PBEsol gives UAsSb [No. 129] a unit cell volume (Z = 2) of 136.6 Å³.
r2SCAN gives Cu2AlBiO6 [No. 146] a cell volume (hexagonal axes, Z = 3) of 320.5 Å³ and a volume per atom of 10.68 Å³.
PET-OMAD-S (machine-learned potential) gives Li2TaO2 [P-3m1] a cell volume of 44.34 Å³ and a number of formula units Z of 1.
PET-OMat-S (machine-learned potential) predicts that Ti2PdCoZn2In2 [P-4m2] has a volume of the unit cell (Z = 1) of 127.8 Å³ and a volume per atom of 15.98 Å³.
r2SCAN gives ZrNbN2 [No. 194] a unit cell volume of 90.56 Å³ and a number of formula units Z of 2.
r2SCAN gives ScRh2Sn2 [No. 164] a cell volume (Z = 1) of 95.80 Å³ and a volume per atom of 19.16 Å³.
PET-OMat-S (machine-learned potential) gives MoCoSi4 [No. 166] a volume of the unit cell (hexagonal axes) of 257.7 Å³ and a number of formula units Z of 3.
PBEsol gives Sc9Al3SO2 [No. 164] a cell volume V (Z = 1) of 266.7 Å³ and a volume per atom of 17.78 Å³.
SevenNet-l3i5 (machine-learned potential) gives ZnAlPS [R3m] a conventional cell volume (hexagonal axes) of 245.8 Å³, a number of formula units Z of 3 and a volume per atom of 20.49 Å³.
r2SCAN gives monoclinic cobalt diantimonide [No. 14] a volume of the unit cell (12 atoms) of 240.8 Å³.
vdW-DF gives Au2Pt [Immm] a unit cell volume of 110.1 Å³ and a number of formula units Z of 2.
PBE gives ScTa3Rh4 [No. 123] a unit cell volume of 129.1 Å³, a number of formula units Z of 1 and a volume per atom of 16.14 Å³.
SevenNet-0 (machine-learned potential) gives PNbO4 [No. 65] a unit cell volume (Z = 2) of 116.9 Å³.
PET-OMat-S (machine-learned potential) gives Ba2PTaS6 [No. 148] a volume of the conventional unit cell (hexagonal axes, Z = 3) of 694.6 Å³ and a volume per atom of 23.15 Å³.
r2SCAN predicts that NaPtAlO4 [Imma] has a volume of the conventional unit cell (Z = 4) of 311.1 Å³.
r2SCAN gives CsYIn2I2Br4 [No. 1] a conventional cell volume (10 atoms) of 410.4 Å³.
PET-MAD-S 1.6 (machine-learned potential) gives Ba2TeSe [P4/mmm] a cell volume (4 atoms) of 139.1 Å³.
PBEsol gives Rh4Co4Hg4Al3Ga [No. 215] a unit-cell volume of 227.5 Å³ and a number of atoms in the cell of 16.
PET-OMat-S (machine-learned potential) predicts that Cu7GeSi [No. 156] has a cell volume of 111.2 Å³, a number of formula units Z of 1 and a volume per atom of 12.35 Å³.
rSCAN gives body-centered tetragonal indium metal a volume of the unit cell (2 atoms) of 52.64 Å³ and a volume per atom of 26.32 Å³.
r2SCAN+U gives SrHoCuFeO5 [No. 99] a cell volume of 111.1 Å³ and a number of formula units Z of 1.
SevenNet-l3i5 (machine-learned potential) predicts that rhombohedral FeF3 [R-3c] has a unit-cell volume (hexagonal axes) of 335.2 Å³, a number of atoms in the cell of 24 and a volume per atom of 13.97 Å³.
PET-OMAD-S (machine-learned potential) predicts that SrPb3S4 [R-3m] has a cell volume V (hexagonal axes) of 625.8 Å³ and a number of atoms in the cell of 24.
r2SCAN gives PbCu2SiTe4 [I-42m] a conventional cell volume (Z = 2) of 480.6 Å³.
r2SCAN predicts that Sn3SSe2 [No. 71] has a unit cell volume (12 atoms) of 316.5 Å³.
SOGGA gives LaHf2Cu3In6 [C2/m] a unit cell volume (Z = 2) of 478.7 Å³.
r2SCAN gives Sc2TiSi [No. 86] a cell volume (Z = 8) of 637.4 Å³.
PBEsol gives RbKNaSb [P-3m1] a volume of the conventional unit cell (Z = 2) of 307.5 Å³.
PET-OMAD-S (machine-learned potential) gives Al5P4As [No. 44] a volume of the conventional unit cell (20 atoms) of 418.3 Å³.
r2SCAN+rVV10 gives LaMoBO6 [No. 4] a conventional cell volume (18 atoms) of 228.1 Å³.
r2SCAN+U gives Li5Ni2Fe2O10 [No. 5] a unit cell volume of 335.5 Å³ and a number of formula units Z of 2.
r2SCAN gives Ni2PdAuSn2 [No. 129] a conventional cell volume of 199.5 Å³ and a number of atoms in the cell of 12.